Simulation summary

formula	space group	case	method	median free path ℓ of the phonons that carry heat [nm]	median vg (heat carriers) [km/s]	median τ of heat-carrying phonons [ps]
CdAlBiTe	R3m	at 600 K	r²SCAN+rVV10	36	1.7	22
strontium scandium rhodium oxide (Sr3ScRhO6)	R-3c	T = 600 K	r2SCAN meta-GGA	9.5	3.2	3.0
HoBi2O4I	P4/mmm	T = 600 K	r2SCAN meta-GGA	6.6	2.0	4.0
LiZnPSe4	I-4	T = 300 K	r²SCAN+rVV10	34	1.7	18
RbSmP4O12	C2/c	T = 600 K	r2SCAN meta-GGA	3.8	2.2	1.8
half-Heusler CePtBi	-	T = 300 K	r²SCAN+rVV10	27	1.7	12
marcasite-type OsP2	Pnnm	at 600 K	r2SCAN meta-GGA	72	3.7	18
T′-phase Nd2CuO4	-	T = 600 K	r2SCAN meta-GGA	4.1	3.1	2.1
strontium yttrium scandium telluride (SrYScTe4)	P2/m	T = 300 K	r²SCAN+rVV10	22	1.6	15
indium selenide (In2Se5)	Cc	T = 300 K	r²SCAN+rVV10	12	1.2	11
DyMoO4F	P21/c	T = 600 K	r2SCAN meta-GGA	8.8	2.4	3.4
BaNdCuO2(BO3)	P4bm	T = 300 K	r2SCAN meta-GGA	19	2.7	6.8
xilingolite (Pb3Bi2S6)	-	T = 300 K	r²SCAN+rVV10	6.4	1.3	5.5
lanthanum molybdenum oxide (LaMoO4)	C2/c	T = 600 K	r²SCAN+U	5.2	2.9	1.7
CaZnSbF	P4/nmm	T = 300 K	r2SCAN meta-GGA	7.0	2.1	3.6
yttrium niobium sulfide (YNb3S6)	P63/mcm	T = 300 K	r2SCAN meta-GGA	66	3.3	19
Cu2Sc2Ge4O13	P21/m	at 600 K	r2SCAN meta-GGA	20	2.5	6.9
Zr2Pt2AlSb	I-42d	at 300 K	r2SCAN meta-GGA	100	2.5	35
yttrium indium selenide (YInSe3)	P3m1	T = 600 K	r²SCAN+rVV10	18	1.7	9.8
Rb2SnSbH	P21/m	T = 300 K	r²SCAN+rVV10	12	1.4	7.9
magnesium zirconium oxide (MgZr4O9)	C2/m	T = 600 K	r2SCAN meta-GGA	9.3	3.6	2.5
L1₁-ordered PtCu	-	T = 600 K	r2SCAN meta-GGA	5.7	2.1	2.2
BaInP	Pnma	at 600 K	r²SCAN+rVV10	25	2.1	11
2H-CuFeO2	-	T = 600 K	r²SCAN+U	41	3.9	9.6